Simulation summary

Crystal & Symmetry & Theory & Shear modulus (Hill average) [GPa] & Young's modulus (Hill average) [GPa] & Elastic constant C11 [GPa] & Elastic constant C12 [GPa] & Elastic constant C13 [GPa] & Elastic constant C33 [GPa] \\
\hline
GaB2P3 & I-4m2 & PET-MAD-S 1.6 (machine-learned potential) & 104.7 & 249.5 & 273.4 & 44.25 & 79.22 & 264.0 \\
wurtzite MgSe & P63mc & PET-OMAD-S (machine-learned potential) & 11.25 & 31.34 & 66.30 & 47.54 & 35.42 & 70.10 \\